DFT results

GGA-PBEsol predicts that Sr2OsH6 (space group Fm-3m) has a conventional cell volume of 431.0 Å³, a number of atoms in the cell of 36 and a volume per atom of 11.97 Å³.
LAK gives wurtz-stannite Cu2S4SiZn a cell volume V of 299.8 Å³ and a number of formula units Z of 2.
RPBE gives HfO6Sr2Ti (space group P4/mmm) a unit cell volume of 135.4 Å³ and a number of formula units Z of 1.
vdW-DF-cx predicts that Pt2ScZn (space group P4/mmm) has a unit-cell volume (4 atoms) of 62.93 Å³.